DFT results

Within DFT (r2SCAN), CaRh6SbAs3 in P-6m2, #187 is found to have a calculated energy gap of 0.00 eV.
Within DFT (r2SCAN), Sr3CaPd in C2/m, #12 is found to have a shear elastic modulus of 10.5 GPa, a modulus of elasticity in tension of 26.4 GPa, a lateral contraction ratio ν of 0.26, a ρ of 3.14 g/cm3, a bulk modulus under hydrostatic loading of 18.2 GPa and an elastic anisotropy (universal index) of 0.06.
tantalum phosphide in I4_1md, #109 (under uniaxial strain of +1.6% in the [110] direction) was studied in DFT-PBEsol, where its strain energy equals 5.154 meV atom⁻¹ and its uniaxial tensile stress (negative in compression) equals 6.457 GPa.
Hf4TaN4 in I4/m, #87 was studied in DFT (r2SCAN), where its 5d orbital population per Hf atom (occupied states) equals 2.5, its band center ε_5d − E_F of occupied Hf states equals -3.90 eV, its 5d orbital population per Ta atom (occupied states) equals 3.6, its band center ε_5d − E_F of occupied Ta states equals -2.73 eV, its 2p orbital population per N atom (occupied states) equals 4.1 and its band center ε_2p − E_F of occupied N states equals -5.76 eV.
Within HSE06 with spin–orbit coupling, holes in Sr6Si2NF in Fm-3m is found to have a S (600 K, doping 1e+18 cm⁻³) of 372 μV K⁻¹, a S (600 K, doping 1e+19 cm⁻³) of 281 μV K⁻¹, a S (600 K, doping 1e+20 cm⁻³) of 118 μV K⁻¹ and a S (600 K, doping 1e+21 cm⁻³) of 40 μV K⁻¹.
Within r2SCAN+D3(BJ), HfTi2S6 in P-31m (-1.5% biaxial strain in the (0001) plane, other dimensions held) is found to have a calculated minimum vertical band gap of 0.933 eV.
Within hybrid DFT (HSE06), a native Ba interstitial in Ba5Si2N6 in P2_12_12_1, #19 (remark: further charges may be stable) is found to have a (2+/+) level relative to the valence band maximum of 1.97 eV, a (2+/+) level's depth below the conduction band minimum of 0.50 eV, a (+/0) level relative to the valence band maximum of 2.32 eV and a (+/0) level's depth below the conduction band minimum of 0.16 eV.
In2Al4N5Sb in P3m1, #156 was studied in MACE-MPA-0 (machine-learned potential), where its volume equals 15.2 Å3/atom.
A Si-on-Zr antisite defect in zircon-type ZrSiO4 was studied in hybrid DFT (HSE06), where its zero-phonon transition energy for hole capture by the q = -1 defect equals 4.99 eV and its average phonon energy for hole capture in charge state -1 equals 57 meV.
Within HSE06+D3(BJ), In5BiS2Se2Te5 in Cm, #8 is found to have a calculated energy gap of 0.83 eV.
Within DFT (r2SCAN), Ti4MoIn3 in P4/mmm, #123 is found to have a main component V_zz of the EFG tensor at Mo of 12.6 ×10²¹ V/m², an asymmetry parameter of the electric field gradient at Mo of 0.00, a magnitude of the Mo quadrupole coupling constant of 6.73 MHz and a highest NQR transition frequency for Mo of 2.02 MHz.
Within DFT (r2SCAN), CaCo4Si6 in I-42m is found to have a density of states at the Fermi energy of 0.30 per eV per atom.
Ba2SnBiSb in Pmmn, #59 was studied in r2SCAN+rVV10, where its magnitude of the Sb quadrupole coupling constant equals 466 MHz and its highest NQR transition frequency for Sb equals 134 MHz.
NbPd9Sb2 in P4/mmm, #123 was studied in DFT (r2SCAN), where its Re(ε) at 633 nm equals -1.2 and its imaginary relative permittivity (2nk) at 633 nm equals 31.
Within HSE06+D3, Sn2Sb2Te4S in P-3m1, #164 is found to have a total magnetic moment per atom of 0.00 μB per atom.
LiCu3 in Pm-3m, #221 was studied in DFT-PBEsol (remark: without LO-TO splitting), where its highest phonon wavenumber at q = 0 (without LO–TO splitting) equals 436 cm⁻¹.
In4SiGe3P4 in Cm, #8 was studied in PET-MAD-S 1.6 (machine-learned potential), where its bulk modulus B_0 equals 64 GPa.
Within r2SCAN+rVV10 with HSE06 band edges, Ga replacing Sn in CdI2-type tin diselenide (under the most favorable growth conditions for the defect) is found to have a defect formation energy E^f for a mid-gap Fermi level of 0.99 eV.
Within r2SCAN with spin–orbit coupling, free carriers (electrons) in BaMg2(AsO4)2 in R-3, #148 is found to have a S (900 K, doping 1e+18 cm⁻³) of -536 μV K⁻¹, a S (900 K, doping 1e+19 cm⁻³) of -339 μV K⁻¹ and a S (900 K, doping 1e+20 cm⁻³) of -158 μV K⁻¹.
Within DFT (r2SCAN), Sc3ZrO6 in P2_1/m, #11 (for T = 300 K) is found to have an upper cut-off frequency enclosing 50% of the integrated spectral thermal conductivity κ(ω) of 103 cm⁻¹ and an upper cut-off frequency enclosing 90% of the integrated spectral thermal conductivity κ(ω) of 260 cm⁻¹.
La2YAuTe5 in Cmc2_1, #36 was studied in r2SCAN+rVV10 shifted to the HSE06 gap, where its refractive index n (λ → ∞) equals 3.55, its electronic part of the relative permittivity (ε_el) equals 12.6, its n(589 nm) equals 3.98, its long-wavelength refractive-index anisotropy equals 0.184, its birefringence at a wavelength of 589 nm equals 0.157 and its direct optical absorption onset E_onset at 1 μm⁻¹ equals 0.89 eV.
Within r2SCAN+rVV10, CaCeI6 in C2/c, #15 is found to have an energy above the convex hull of 44 meV atom⁻¹, a cohesive energy of 3.39 eV/atom, a ρ of 4.50 g/cm3 and a DFT+SOC formation energy of -1.475 eV/atom.
a-Hf-Si-Al-O (cation ratio Hf:Si:Al = 56:30:14) was studied in r2SCAN+rVV10 (remark: a learned potential made the glass), where its mass density equals 6.367 g/cm3, its modulus of elasticity in tension equals 115.703 GPa, its avg. CN of cations equals 5.271, its average distance between bonded atoms equals 1.956 Å and its formation energy per atom equals -3.396 eV/atom.
A (100) slab of Fe10GaB3 in Fm-3m, #225 was studied in DFT (r2SCAN), where its work function Φ equals 4.46 eV.